Computed values

InTi<sub>2</sub>LuC (#123)
functional: PBEsol+DMFT
γ: 10.930 mJ/(mol K²)

WCr2 (Fd-3m)
functional: PBEsol+DMFT
γ: 13.503 mJ/(mol K²)

Mo2Fe3Co (P63/mmc)
functional: PBEsol+DMFT
γ: 54.726 mJ/(mol K²)

Co<sub>3</sub>Mn (#166)
functional: PBEsol+DMFT
γ: 49.72 mJ/(mol K²)

Ru<sub>2</sub>Mn<sub>2</sub>YLaP<sub>4</sub> (#21)
functional: PBEsol+DMFT
γ: 15.55 mJ/(mol K²)

Zr3VC2N2 (P-6m2)
functional: PBEsol+DMFT
γ: 9.024 mJ/(mol K²)

HfZr2TiN4 (Pmmm)
functional: PBEsol+DMFT
γ: 7.568 mJ/(mol K²)

PdRu6Sn4 (P3m1), at 9 GPa
functional: PBEsol+DMFT
γ: 38.40 mJ/(mol K²)

Rh<sub>2</sub>YP<sub>2</sub> (#129)
functional: PBEsol+DMFT
γ: 6.225 mJ/(mol K²)

Ru4CuGa5 (P4/mmm)
functional: PBEsol+DMFT
γ: 21.74 mJ/(mol K²)

Ti<sub>3</sub>Ta<sub>2</sub>N<sub>5</sub> (#187), with the lattice vectors of Ta<sub>2</sub>W<sub>3</sub>N<sub>5</sub>
functional: PBEsol+DMFT
γ: 27.69 mJ/(mol K²)

CuNiO<sub>6</sub> (#148), with the lattice vectors of NiCuF<sub>6</sub>
functional: PBEsol+DMFT
γ: 17.960 mJ/(mol K²)

CuRuMg<sub>2</sub> (#123), (110)-plane biaxial strain: +3%
functional: PBEsol+DMFT
γ: 5.508 mJ/(mol K²)

VCo<sub>2</sub>Si<sub>2</sub> (#139), with the lattice vectors of Co<sub>2</sub>ZrSi<sub>2</sub>
functional: PBEsol+DMFT
γ: 32.825 mJ/(mol K²)

NiPt<sub>2</sub>Co<sub>3</sub> (#156)
functional: PBEsol+DMFT
γ: 144.54 mJ/(mol K²)

WRuAl2 (Ama2)
functional: PBEsol+DMFT
γ: 6.220 mJ/(mol K²)

Y3CoAl3Si2 (P-62m)
functional: PBEsol+DMFT
γ: 7.227 mJ/(mol K²)

Ti<sub>3</sub>O (#155)
functional: PBEsol+DMFT
γ: 5.804 mJ/(mol K²)

NiCoGe (#26)
functional: PBEsol+DMFT
γ: 8.670 mJ/(mol K²)

Zn<sub>2</sub>AuRu (#225)
functional: PBEsol+DMFT
γ: 4.628 mJ/(mol K²)

Cd<sub>3</sub>Nb (#221)
functional: PBEsol+DMFT
γ: 4.836 mJ/(mol K²)

Mn<sub>2</sub>NbHf (110) (#123), 4.3 Å slab
functional: PBEsol+DMFT
γ: 52.84 mJ/(mol K²)

Pd3Si4 (C2/m), +3% biaxial strain in the (100) plane
functional: PBEsol+DMFT
γ: 5.390 mJ/(mol K²)

Pt4NiCu5 (C2/m), (100) surface, 13.0 Å film
functional: PBEsol+DMFT
γ: 34.23 mJ/(mol K²)

L12 Ir<sub>3</sub>Ti, under 20 GPa pressure
functional: PBEsol+DMFT
γ: 6.352 mJ/(mol K²)

NiCuTe (P4/nmm)
functional: PBEsol+DMFT
γ: 4.137 mJ/(mol K²)

CuSrBaO<sub>2</sub>Se (#139)
functional: PBEsol+DMFT
γ: 4.926 mJ/(mol K²)

TiTa (#187), superlattice with a 1 + 1 repeat
functional: PBEsol+DMFT
γ: 7.818 mJ/(mol K²)

Co<sub>5</sub>Ti<sub>3</sub> (#65), +0.5% [001] uniaxial strain
functional: PBEsol+DMFT
γ: 20.904 mJ/(mol K²)

CoIr<sub>6</sub>Ru<sub>5</sub> (#71)
functional: PBEsol+DMFT
γ: 36.89 mJ/(mol K²)

Al<sub>3</sub>Ni (#194), with the lattice vectors of IrAl<sub>3</sub>
functional: PBEsol+DMFT
γ: 5.476 mJ/(mol K²)

AlIrNiTi (#216), under 8 GPa pressure
functional: PBEsol+DMFT
γ: 7.264 mJ/(mol K²)